Ba2LuO3Br (space group #129) by DFT-r2SCAN -> electron effective mass 0.75 mₑ
CsPaBr4 (space group #12) by r²SCAN+rVV10 -> electron effective mass 1.10 mₑ
Co2As2O7 (space group #2) by r²SCAN+U -> electron effective mass 0.41 mₑ
cubic Sr2CdWO6 by DFT-r2SCAN -> electron effective mass 2.30 mₑ
K3ReH6 (space group #225) by DFT-r2SCAN -> electron effective mass 4.70 mₑ
Ba5Ru2O10 (space group C2221) by DFT-r2SCAN -> electron effective mass 4.80 mₑ
CaAgTeBr (space group R-3m) by r²SCAN+rVV10 -> electron effective mass 0.32 mₑ
Ba2ZrPdO6 (space group #225) by DFT (LDA) (remark: doubtful) -> electron effective mass 0.38 mₑ
FeWO4Cl (space group P4/nmm), sheet, 2 layers by TASK (remark: not the ground state) -> electron effective mass 1.39 mₑ
CsPb (space group I41/acd) by DFT-r2SCAN -> electron effective mass 0.39 mₑ
Ba2Sb2O5 (space group #14) by DFT-HSE06 -> electron effective mass 0.61 mₑ
C8H6Se2 (space group #14) by rVV10 (remark: doubtful) -> electron effective mass 2.28 mₑ
RbNa2B6O10Br (space group Pnma) by DFT-r2SCAN -> electron effective mass 0.54 mₑ
SrO (space group P63/mmc) by DFT-r2SCAN -> electron effective mass 0.42 mₑ [lab value: SrO (Fm-3m): electron mass 0.77 m_e (polaron, Hall mobility)]
Cs2YPuO6 (space group #225) by DFT-r2SCAN -> electron effective mass 16.00 mₑ
Sr6Au2N3Cl (space group #164) by DFT-r2SCAN -> electron effective mass 0.36 mₑ
CsCrSe2 (space group #166) by r²SCAN+rVV10 -> electron effective mass 0.43 mₑ
NaSbO3 (space group #63), -1% [010] uniaxial strain by DFT-PBEsol -> electron effective mass 0.48 mₑ
SnPtS4 (space group P3m1), 1 + 1 superlattice by r²SCAN+D3(BJ) -> electron effective mass 0.53 mₑ
MgCdO2 (space group #160) by EV93 -> electron effective mass 0.26 mₑ
SrInAs (space group #156) by DFT-r2SCAN -> electron effective mass 0.26 mₑ
KLaSSe (space group #160) by TASK -> electron effective mass 0.79 mₑ
CsCeCrO4 (space group #74) by r²SCAN+U -> electron effective mass 48.00 mₑ
NaLi3SiO4 (space group #88) by DFT-r2SCAN -> electron effective mass 0.57 mₑ